First-principles data

According to r2SCAN, rhombohedral Cs1 Te2 Ti1 (R-3m) (treated as non-magnetic) has a calculated density of 5.52 g/cc, a crystal binding energy relative to isolated atoms of 3.43 eV per atom and a DOS at the Fermi level of 1.141 per eV per atom.
When unstrained Be (P63/mmc) is measured, the band gap is 0 eV (a metal, no gap). At the r2SCAN level, hexagonal Be (P63/mmc) (+1.5% (10-10) biaxial strain) shows a calculated band gap E_g of 0.00 eV.
Experiment gives unstrained W (bcc, Im-3m) a density of 19.3 g/cm³ (wire). At the PBEsol level, cubic W (Im-3m) (-3% (001) biaxial strain) shows a calculated density of 20.19 g/cc, an average distance from each atom to its closest neighbor of 2.700 angstrom, a shortest W–neighbor distance in the first coordination shell of 2.700 angstrom, a longest W bond length in the first coordination shell of 2.700 angstrom and an out-of-plane strain ε_⊥ for the (001) orientation of 2.515 %.
At the r2SCAN+U level, tetragonal F7 K1 Ti2 (P4/m) shows a calculated density of 2.83 g/cc.